Calculated properties

At the r2SCAN level, NiCu2Au [Pmmm, No. 47] shows a states at the Fermi level per eV per atom of its element (Ni 3d) of 0.73, a states at the Fermi level per eV per atom of its element (Cu 3d) of 0.14 and a states at the Fermi level per eV per atom of its element (Au 5d) of 0.051.
At the r2SCAN level, Ti5Co [P6_3/mmc, No. 194] shows a states at the Fermi level per eV per atom of its element (Ti 3d) of 1.12 and a states at the Fermi level per eV per atom of its element (Co 3d) of 0.45.
According to r2SCAN, TaWMn4 [F-43m, No. 216] has a states at the Fermi level per eV per atom of its element (Ta 5d) of 0.77, a states at the Fermi level per eV per atom of its element (W 5d) of 0.82 and a states at the Fermi level per eV per atom of its element (Mn 3d) of 0.86.
According to r2SCAN, Sc5Ag3 [P4/mmm, No. 123] has a states at the Fermi level per eV per atom of its element (Sc 3d) of 0.76 and a states at the Fermi level per eV per atom of its element (Ag 4d) of 0.055.
According to r2SCAN, BaPdAs2 [Cmcm, No. 63] has a states at the Fermi level per eV per atom of its element (Ba 5d) of 0.16, a states at the Fermi level per eV per atom of its element (Pd 4d) of 0.24, a states at the Fermi level per eV per atom of its element (As 4s) of 0.025 and a states at the Fermi level per eV per atom of its element (As 4p) of 0.34.
At the r2SCAN level, HgBePO4 [Pna2_1, No. 33] shows a states at the Fermi level per eV per atom of its element (Hg 5d) of 0.012, a states at the Fermi level per eV per atom of its element (P 3p) of 0.001 and a states at the Fermi level per eV per atom of its element (O 2p) of 0.019.
At the r2SCAN level, TbCuIn [P-62m, No. 189] shows a states at the Fermi level per eV per atom of its element (Tb 5d) of 0.59, a states at the Fermi level per eV per atom of its element (Cu 3d) of 0.063, a states at the Fermi level per eV per atom of its element (In 5s) of 0.019 and a states at the Fermi level per eV per atom of its element (In 5p) of 0.27.
At the r2SCAN level, NbVB3 [Cmcm, No. 63] shows a states at the Fermi level per eV per atom of its element (Nb 4d) of 0.52, a states at the Fermi level per eV per atom of its element (V 3d) of 1.00 and a states at the Fermi level per eV per atom of its element (B 2p) of 0.075.